GeSnO2Br2 (P4mm) by r²SCAN+rVV10 => volume of the conventional unit cell (6 atoms) 108.6 Å³
TaPd2Se3 (P21/m) by r²SCAN+rVV10 => volume of the conventional unit cell 251.9 Å³, number of formula units Z 2
TiVSi2 (Immm) by MACE-MPA-0 (machine-learned potential) => volume of the conventional unit cell (Z = 2) 109.5 Å³
LuHfN2 (R-3m) by r²SCAN => volume of the conventional unit cell (hexagonal axes) 147.4 Å³, number of atoms in the cell 12
tetragonal PtPb2 (I4/mmm, tetragonal) by r²SCAN => volume of the conventional unit cell 152.9 Å³, number of atoms in the cell 6
orthorhombic TlGaSb2O8 (Cmmm, orthorhombic) by r²SCAN => volume of the conventional unit cell 286.8 Å³, number of atoms in the cell 24, volume per atom 11.95 Å³
monoclinic CoNi3Au2Sn8 (Pm, monoclinic) by PET-OMat-S (machine-learned potential) => volume of the conventional unit cell (Z = 1) 282.8 Å³
tetragonal TiPdCuAu (I-4m2, tetragonal) by r²SCAN => volume of the conventional unit cell (Z = 2) 118.5 Å³
hexagonal Ti4Fe2AlC5 (P6_3/mmc, hexagonal) by r²SCAN => volume of the conventional unit cell (Z = 2) 248.9 Å³
monoclinic NaCuOsO5 (C2/c, monoclinic) by r²SCAN+U => volume of the conventional unit cell 404.8 Å³, number of formula units Z 4, volume per atom 12.65 Å³
monoclinic ScSb3SeTe5 (Pm, monoclinic) by LDA => volume of the conventional unit cell 294.0 Å³, number of atoms in the cell 10
orthorhombic MoZn2 (Cmcm, orthorhombic) by r²SCAN => volume of the conventional unit cell 174.5 Å³, number of formula units Z 4
rhombohedral IrCo2CuGa4 (R-3m, rhombohedral) by HSE06 (remark: doubtful: a missing or small moment may come from starting with too little spin, or none) => volume of the conventional unit cell (hexagonal axes, 24 atoms) 301.3 Å³, volume per atom 12.55 Å³
Cs2NaLiSe2 (P-4m2) by PBEsol => volume of the conventional unit cell 183.6 Å³, number of formula units Z 1, volume per atom 30.60 Å³
tetragonal TaW2Mo5 (I4/mmm, tetragonal) by PBEsol => volume of the conventional unit cell 250.6 Å³, number of formula units Z 2
monoclinic Sb3Al2AsN2P2 (Cm, monoclinic) by SG4 => volume of the conventional unit cell 396.5 Å³, number of atoms in the cell 20
tetragonal Sc4MoN4 (I4/mmm, tetragonal) by r²SCAN => volume of the conventional unit cell (Z = 4) 438.5 Å³
ilmenite-type LN by PBEsol => volume of the conventional unit cell (hexagonal axes, 30 atoms) 330.1 Å³
trigonal Cd6SeTe5 (P3m1, trigonal) by PET-OMat-S (machine-learned potential) => volume of the conventional unit cell 423.0 Å³, number of formula units Z 1
tetragonal LuSi2TaO8 (I-4m2, tetragonal) by PET-OMAD-S (machine-learned potential) => volume of the conventional unit cell (24 atoms) 260.3 Å³
Li2MnGe (P4/nmm) by PBE => volume of the conventional unit cell 112.8 Å³, number of atoms in the cell 8
tetragonal Fe8Ir (I4/mmm, tetragonal) by r²SCAN => volume of the conventional unit cell 218.2 Å³, number of atoms in the cell 18
monoclinic W2Ti2Si3Ge (Pm, monoclinic) by PBEsol => volume of the conventional unit cell 118.6 Å³, number of formula units Z 1
monoclinic Co2Ni3Pd3 (P2/m, monoclinic) by EAM (force field) => volume of the conventional unit cell (Z = 1) 101.4 Å³